Task: estimate the r2SCAN+rVV10 result for BaAs in P-62m, No. 189.
Answer: mean Ba on-site force constant 68 N/m and mean As on-site force constant 80 N/m

Task: estimate the r2SCAN+D3(BJ)-ATM result for Mg5S4Te in I-4m2, No. 119 (-1% biaxial strain in the (001) plane).
Answer: strain energy 0.709 meV atom⁻¹ and mean in-plane stress σ∥ (positive = tensile) -0.476 GPa